At the SevenNet-0 (machine-learned potential) level, B2Ni3Y (No. 191) shows a formation energy of -0.52 eV/atom.
At the GGA-PBEsol level, the (11-20) face of CoCuNi2 (No. 166) (7.4 Å thin film) shows a D(E) averaged from about 0.2 eV below to about 0.2 eV above E_F of 1.152 states/eV per atom, a spin polarization around the Fermi energy of -68.89 % and a largest on-site spin moment of 1.946 μ_B.
At the r2SCAN with HSE06 band edges level, the point defect O_S in BiGa2S4 (No. 126) (remark: further charges may be stable) shows an ε(0/+2) − E_v of 0.38 eV and an E_c − ε(0/+2) of 2.92 eV.
At the HSE06 hybrid DFT level, mobile electrons in GaMgSm (No. 189) shows an absolute Seebeck coefficient S(T = 900 K) at doping level N = 1e+18 cm⁻³ of -31 μV/K, an absolute Seebeck coefficient S(T = 900 K) at doping level N = 1e+19 cm⁻³ of -31 μV/K, an absolute Seebeck coefficient S(T = 900 K) at doping level N = 1e+20 cm⁻³ of -36 μV/K and an absolute Seebeck coefficient S(T = 900 K) at doping level N = 1e+21 cm⁻³ of -56 μV/K.
At the r2SCAN meta-GGA level, Mg5TiPd6 (Cmmm) (remark: metallic, and in good metals electrons carry most of the heat) shows a Pugh's ductility index (B/G) of 3.75, a longitudinal sound velocity of 4.59 km s⁻¹, a transverse acoustic velocity of 2.03 km s⁻¹, an average sound speed v_avg of 2.30 km s⁻¹, a T_Debye of 273 K and a theoretical minimum κ_L of 0.77 W/m-K.
At the r2SCAN+rVV10 level, CsPbPSe4 (Pnma) (remark: elastically unstable) shows a C44 of -2.3 GPa, a C55 of 4.5 GPa and a C66 of 9.2 GPa.
At the r2SCAN meta-GGA level, the (20-1) face of Al3C3Sc4Y2 (No. 15) (outermost layer Sc, subsurface C and Y) shows a workfunction of 3.06 eV.
According to r2SCAN meta-GGA, F6HgRh (No. 148) has a Néel temperature T_N of 0.62 K, a mean-field critical temperature of 1.4 K and a Curie-Weiss temperature θ_CW of -2.0 K.
According to r2SCAN meta-GGA, Na3S8Y3Zr (No. 166) has a m_h* (ab plane) of 0.79 m0 and a hole eff. mass (c direction) of 2.8 m0.
According to MACE-MPA-0 (machine-learned potential), LaPd2RhSn3Y2 (No. 38) has a formation energy of -0.95 eV/atom.
According to r2SCAN meta-GGA, the (010) face of Mo2TaW (No. 71) (11.2 Å thin film) has a surface energy of 3.13 J/m2.
According to r2SCAN+rVV10, CaCl4Ge (No. 12) has a volume per atom of 26.5 Å3/atom.
At the r2SCAN+rVV10 level, P6/mmm NbAu2(10-11) on F-43m InSb(110) (remark: this method failed a lab check: work of separation) shows an interface separation energy of 1.67 J/m2.
At the r2SCAN with HSE06 band edges level, CdSe (10-10) with a CoSi2 overlayer (remark: this method failed a lab check: a barrier's change between two contacts on one III–V crystal; this method failed a lab check: a barrier's change between two nitrides or other such compounds on Si or Ge) shows an n-type SBH of -0.00481 eV and a p-type SBH of 1.42 eV.
According to r2SCAN+U, F4NiZn (No. 65) (absolute temperature 300 K) has a lattice contribution to the thermal conductivity parallel to a of 8.5 W/m-K, a lattice thermal conductivity along [010] of 9.2 W/m-K and a κ_L,c of 14 W/m-K.
At the r2SCAN meta-GGA level, C2Ti4Zn (No. 63) shows an average Bader charge of Ti of 1.41 e, an average Bader charge of Zn of -1.50 e and an average Bader charge of C of -2.07 e.
According to r2SCAN with HSE06 band edges, a vanadium atom occupying a magnesium lattice site in wurtzite-derived Mg2N3Sb (remark: further charges may be stable) has an ε(+2/+3) − E_v of 0.64 eV, an E_c − ε(+2/+3) of 2.06 eV, an ε(+1/+2) − E_v of 1.51 eV and an E_c − ε(+1/+2) of 1.19 eV.
At the rev-vdW-DF2 level, STeW (No. 38) shows a calculated bandgap energy of 0.00 eV.
According to r2SCAN meta-GGA, Cu4PdTi (No. 216) has a modulus of rigidity of 70.6 GPa, a Young modulus of 186 GPa, a Poisson ratio (ν) of 0.32, a crystal density of 8.89 g cm⁻³, an inverse volume compressibility of 172 GPa and an A_U of 0.00.
At the r2SCAN meta-GGA level, AlBiO6Sr3 (No. 14) shows an Al a-axis RMS displacement at 298 K of 0.058 Å, an rms displacement u_rms of Al along [010] at T = 298 K of 0.077 Å, an rms vibrational amplitude of aluminum in the c direction at 298 K of 0.057 Å, an O a-axis RMS displacement at 298 K of 0.088 Å, an rms displacement u_rms of O along [010] at T = 298 K of 0.093 Å and an rms vibrational amplitude of oxygen in the c direction at 298 K of 0.089 Å.
At the r2SCAN meta-GGA level, bixbyite gallium oxide shows a formation energy of -2.05 eV/atom. In experiments on Ga2O3 (C2/m), the formation enthalpy is -1080 kJ/mol (298 K).
At the r2SCAN meta-GGA level, ScHfAl (I4mm) shows a formation energy of -0.29 eV/atom.
According to r2SCAN meta-GGA, AmLiSe2 (No. 166) has a mean Bader basin volume V_Bader of Li of 4.2 Å³, a mean Bader basin volume V_Bader of Am of 20.9 Å³ and a mean Bader basin volume V_Bader of Se of 35.8 Å³.
At the HSE06 hybrid DFT level, S2Se3Te3W4 (No. 6) shows a calculated lowest direct band-gap energy E_dir of 1.543 eV.
According to r2SCAN meta-GGA, MgNiZn (No. 107) has an unscreened Drude plasma frequency ħω_p of 6.02 eV, an unscreened plasma energy (minimum over polarisation directions) of 5.63 eV, a lowest plasmon frequency of 12.72 eV, a −ε_1/ε_2 at 633 nm of 0.04, a solar-weighted absorptance of an optically thick sample of 37 % and a T_vis of a 10 nm film of 31 %.
At the r2SCAN meta-GGA level, YIn(BO3)2 (R-3) shows an average Bader charge of Y of 2.34 e, an average Bader charge of In of 2.06 e, an average Bader charge of B of 2.42 e and an average Bader charge of O of -1.54 e.
At the r2SCAN+rVV10 level, a TbHg (111)/B6O (10-11) junction shows a closest atomic contact across the interface of 2.14 Å and an interface dipole of -1.91 eV.
According to r2SCAN meta-GGA, La5Zn (P4/mmm) (remark: metallic, and in good metals electrons carry most of the heat) has a Pugh's ductility index (B/G) of 1.68, a longitudinal sound velocity of 2.92 km s⁻¹, a transverse acoustic velocity of 1.68 km s⁻¹, an average sound speed v_avg of 1.87 km s⁻¹, a T_Debye of 171 K and a theoretical minimum κ_L of 0.33 W/m-K.
At the r2SCAN+rVV10 level, SOF2 (thionyl fluoride) (No. 14) shows a volume per atom of 14.9 Å3/atom.
At the r2SCAN+rVV10 level, AuSe4Sn3 (No. 139) shows a gold 5d density of states at the Fermi energy per eV per gold atom of 0.31, a tin 5s density of states at the Fermi energy per eV per tin atom of 0.14, a tin 5p density of states at the Fermi energy per eV per tin atom of 0.13 and a selenium 4p density of states at the Fermi energy per eV per selenium atom of 0.31.
According to r2SCAN with spin–orbit coupling, Ag2La2O2SeTe (No. 99) has a n_i at 900 K of 5e+15 cm^-3.
According to r2SCAN meta-GGA, the (001) face of PdY6Zn5 (No. 71) (outermost layer Y2PdZn, subsurface Y2Zn2 and, on the other side, outermost layer Y2Zn2, subsurface Y2Zn2) has an averaged surface energy E_surf of 1.15 J/m2 and a mean direction-averaged surface stress (tensile positive) of 1.0 N/m.